First-principles data

[r2SCAN+rVV10 with HSE06 band edges] film of Ca₂ZnN₂(001) on InP(110): valence band offset ΔEv (positive if lower in InP) = 0.829 eV, conduction band offset ΔEc (positive if lower in InP) = 1.05 eV
[r2SCAN+rVV10 with HSE06 band edges] film of K₃As(0001) on Si(111), fit 2: valence band offset ΔEv (positive if lower in Si) = -0.143 eV, conduction band offset ΔEc (positive if lower in Si) = -0.530 eV
[r2SCAN+rVV10 with HSE06 band edges] F-43m SiC(110) on R-3c Ba3W2O9(11-23): valence band offset ΔEv (positive if lower in Ba₃W₂O₉) = 2.68 eV, conduction band offset ΔEc (positive if lower in Ba₃W₂O₉) = -0.0227 eV
[r2SCAN+rVV10 with HSE06 band edges] film of K₂O(110) on CdTe(110): valence band offset ΔEv (positive if lower in CdTe) = -0.969 eV, conduction band offset ΔEc (positive if lower in CdTe) = 0.955 eV